DFT results

At the r2SCAN level, Tl₂Ag₂F₇ (Cmmm) shows a density of states at the Fermi energy including spin-orbit interaction of 0.11 per eV per atom.
At the r2SCAN level, TiPdPt₂ (P4/mmm) shows an optical dielectric constant (real part, 633 nm) of 12 and an ε″(633 nm) of 46.
At the r2SCAN level, YFe3RhAs12 (P21/m) shows a ρ of 7.23 g cm⁻³, a formation energy with respect to competing phases of 25 meV atom⁻¹ and an atomization energy per atom of 3.79 eV atom⁻¹.
According to r2SCAN+U, a (101̄)-oriented Na₃Mn₂SbO₆ surface (C2/m) (O termination above Na₃Mn₂SbO₄) has a change in distance of the outermost O atoms from the slab midplane on relaxation of -0.12 angstrom.
At the r2SCAN+U+rVV10 level, titanium tribromide (P1̄) shows a ratio of bulk modulus to shear modulus of 1.62, a vl of 2.75 km s⁻¹, a transverse sound velocity of 1.60 km s⁻¹, an average sound velocity of 1.77 km s⁻¹, a θD of 173 K and a minimum lattice thermal conductivity κ_min of 0.35 W/m·K.
According to PET-OMAD-S (machine-learned potential), HfGe (P2₁/m) has a highest Γ-point phonon frequency of the simulation cell of 235.9 cm-1.
According to r2SCAN+rVV10 with HSE06 band edges, Pm-3m KTaO3(100) on Pm-3m SrTiO3(100) has a valence band discontinuity ΔEv (positive if higher in KTaO₃) of -0.780 eV and a conduction band discontinuity ΔEc (positive if higher in KTaO₃) of -0.686 eV.
According to r2SCAN, Ni₃Cu (R3̄m) has a ρλ figure of merit along the worst transport axis of 7.46 ×10⁻¹⁶ Ω m² and a degree of transport spin polarisation of 41 %.
According to r2SCAN, Ti₂AlSn₃ (Amm2) has a density of states at the Fermi energy including spin-orbit interaction of 0.38 per eV per atom.
At the r2SCAN level, RhSn2 (I4/mcm) (at 600 K) shows a frequency ω at which the normalized cumulative κL reaches 50% of 55 cm-1 and a frequency ω at which the normalized cumulative κL reaches 90% of 130 cm-1.
According to MGGAC, V2Au3Zn (P4/mmm) has a calculated E_gap of 0.00 eV.
At the PBEsol level, Sr₂AuP (R3̄m) shows a softest optical mode frequency at q = 0 (negative if unstable) of 66.55 cm-1.
At the r2SCAN with HSE06 band edges level, the Te vacancy (V_{Te}) in La₂Ag₂O₂TeSe (P4mm) shows a luminescence band width at 300 K for capture of an electron by the defect with charge +1 of 0.36 eV.
According to r2SCAN+rVV10, the CaO (100)/triclinic HfZrO₄ (110) [baddeleyite (110)] interface, lattice match 4 has a work of separation W_sep of 1.21 J m⁻², a shortest interatomic distance across the interface of 2.09 angstrom and an interface dipole potential step ΔV of -1.50 eV.
At the r2SCAN, with independent particles level, Ru₂Al₃ (I4/mmm) (gap: HSE06, wavelength: 193, period: 100, width: 30, height: 150) shows a n (film, λ = 193 nm) of 2.60 and a k_film(193 nm) of 2.16.
According to r2SCAN, Ti₂IrZn (P4/mmm) has an interband ε2 at 0.5 eV of 16, an interband ε2 at 0.75 eV of 24, an interband ε2 at 1 eV of 35, an interband ε2 at 1.25 eV of 30, an interband ε2 at 1.5 eV of 37 and an interband ε2 at 2 eV of 25.
According to r2SCAN+rVV10, Sr₂Ir₂Sn (C2/c) (element: Sn) has a maximum isomer shift difference Δδ between ¹¹⁹Sn sites of 0.00 mm/s and a quadrupolar splitting (QS) of tin-119 of 1.26 mm/s.
At the PBEsol level, SrAuGe₃ (I4mm) shows a softest optical mode frequency at q = 0 (negative if unstable) of 69.78 cm-1.
At the r2SCAN level, Zr2AuGa (P4/mmm) shows a Zr 4d orbital occupancy per atom of 3.1, a band center ε_4d − EF of occupied Zr states of -1.92 eV, an Au 5d orbital occupancy per atom of 9.5, a band center ε_5d − EF of occupied Au states of -5.22 eV, a Ga 4s orbital occupancy per atom of 1.2 and a band center ε_4s − EF of occupied Ga states of -6.69 eV.
At the HSE06, on the structure from r2SCAN+rVV10 level, BiCuTe₂ (P3m1) shows a HSE06 electronic dielectric constant of 21.45.
At the r2SCAN+rVV10 level, Y6SnTe5 (C2/m) shows a bare conduction-electron plasma energy Ep of 4.32 eV, a smallest principal value of unscreened ħω_p of 4.03 eV, a lowest plasmon energy ħω_pl of 1.53 eV, a width of the transparency window above the plasmon of 0.00 eV, a fraction of incident sunlight absorbed by an opaque specimen of 54 % and a light transmittance τv of a 10 nm layer of 51 %.
According to rSCAN, WMn₂Al (P4/mmm) (remark: doubtful) has a spin polarisation of the electronic states near the Fermi level of 30.05 %.
At the r2SCAN level, ordered Sr₀.₇₅Ca₀.₂₅O₃ (C2) shows a d_min(Ca–first shell) of 2.362 angstrom and a maximum first-shell bond length around calcium of 2.417 angstrom.
According to r2SCAN, AuP₂ (Cmmm) has a principal component of the electric field gradient at the phosphorus site of -4.40 ×10²¹ V/m² and a (Vxx − Vyy)/Vzz at the P site of 0.24.
At the r2SCAN level, lithium hexafluoroaurate (R3̄) (for T = 300 K) shows an intragranular κ_lat along the a axis (grain size 100 nm) of 1.5 W/m·K, a single-grain lattice thermal conductivity κl (b axis, 100 nm grain) of 1.5 W/m·K and a κL along c in a single 100 nm grain of 1.6 W/m·K.
According to r2SCAN-L, Ge₆S₅Te (C2/m) (remark: doubtful: it includes the strain energy of another functional's geometry) has an enthalpy of formation of -0.14 eV atom⁻¹.
According to r2SCAN+U, Zn2Co3O8 (P63mc) has a V/N of 9.8 A^3/atom.
At the PET-OMAD-S (machine-learned potential) level, SnPb₉Si₂ (P4̄m2) (remark: without LO-TO splitting) shows a highest phonon wavenumber at q = 0 (without LO–TO splitting) of 267 cm-1.
At the r2SCAN level, the 119Sn Mössbauer resonance in CrSnO₂ (R3̄m) shows a Sn Mössbauer shift δ (w.r.t. CaSnO₃ or SnO₂) of 2.70 mm/s, a tin quadrupole splitting Δ of -1.53 mm/s, a principal component of the electric field gradient at the tin site of 18.5 ×10²¹ V/m² and a (Vxx − Vyy)/Vzz at the Sn site of 0.00.
According to PBEsol, Li₂LaRuO₆ (Fm3̄m) has an enthalpy of formation of -1.59 eV atom⁻¹.
At the r2SCAN level, Ca₂GaGe (Amm2) shows a Fermi-level DOS projected onto Ca 3d orbitals (per eV per Ca atom) of 0.22, a Fermi-level DOS projected onto Ga 4s orbitals (per eV per Ga atom) of 0.011, a Fermi-level DOS projected onto Ga 4p orbitals (per eV per Ga atom) of 0.36, a Fermi-level DOS projected onto Ge 4s orbitals (per eV per Ge atom) of 0.002 and a Fermi-level DOS projected onto Ge 4p orbitals (per eV per Ge atom) of 0.17.
According to PBEsol, Sn₂Te₅ (C2/m) has an enthalpy of formation of -0.09 eV atom⁻¹.